First-principles data

- Pb₉As₄S₁₅ (R3m, No. 160): r2SCAN+rVV10 convex hull distance ΔE_hull 3 meV/atom, E_coh per atom 3.58 eV/atom, crystal density 6.17 g/cm³, formation enthalpy with spin-orbit coupling -0.423 eV/atom; vs experimental value: density = 6.22 g/cm³ (gratonite, specific gravity of mineral)
- AgSn₂BrCl₄ (C2/m, No. 12): r2SCAN+rVV10 convex hull distance ΔE_hull 32 meV/atom, E_coh per atom 3.09 eV/atom, crystal density 4.75 g/cm³, formation enthalpy with spin-orbit coupling -0.981 eV/atom
- BaSn₂S₅ (Pccn, No. 56): r2SCAN+rVV10 convex hull distance ΔE_hull 6 meV/atom, E_coh per atom 4.11 eV/atom, crystal density 4.39 g/cm³, formation enthalpy with spin-orbit coupling -1.044 eV/atom; vs experimental value: BaSn2S5 (orthorhombic): density = 4.407 g/cm³ (single crystal, X-ray diffraction)
- RbNa₃S₂ (C2/m, No. 12): r2SCAN+rVV10 convex hull distance ΔE_hull 70 meV/atom, E_coh per atom 2.94 eV/atom, crystal density 2.49 g/cm³
- TlMgScCl₆ (P3̄1c, No. 163): r2SCAN+rVV10 convex hull distance ΔE_hull 16 meV/atom, E_coh per atom 3.94 eV/atom, crystal density 3.22 g/cm³, formation enthalpy with spin-orbit coupling -2.108 eV/atom
- CsRbFeI₄ (P1̄, No. 2): r2SCAN+U+rVV10 convex hull distance ΔE_hull 0.0 meV/atom, crystal density 4.21 g/cm³, formation enthalpy with spin-orbit coupling -1.192 eV/atom
- NaYbGeO4 (Pnma): DFT-r2SCAN convex hull distance ΔE_hull 0.0 meV/atom, E_coh per atom 5.14 eV/atom, crystal density 5.89 g/cm³, formation enthalpy with spin-orbit coupling -2.541 eV/atom
- C₁₀H₈CdN₆Se₂ (P2₁/c, No. 14): r2SCAN+rVV10 convex hull distance ΔE_hull 276 meV/atom, E_coh per atom 4.80 eV/atom, crystal density 2.40 g/cm³
- Ag₂Zn₂Cl₇ (C2/m, No. 12): r2SCAN+rVV10 convex hull distance ΔE_hull 94 meV/atom, E_coh per atom 2.69 eV/atom, crystal density 3.47 g/cm³
- (H₃O)Ga(H₅O₂)F₅·2H₂O (Pc, No. 7): r2SCAN+rVV10 convex hull distance ΔE_hull 2 meV/atom, E_coh per atom 3.70 eV/atom, crystal density 2.24 g/cm³
- EuGeN₂ (I4̄2d, No. 122): DFT-r2SCAN convex hull distance ΔE_hull 42 meV/atom, E_coh per atom 4.63 eV/atom, crystal density 7.47 g/cm³
- CdCl2 (R-3m): r2SCAN+rVV10 convex hull distance ΔE_hull 0.0 meV/atom, E_coh per atom 2.75 eV/atom, crystal density 4.11 g/cm³; vs experimental value: cohesive energy = 2.57 eV per atom (heats of formation), density = 4.047 g/cm³ (C19)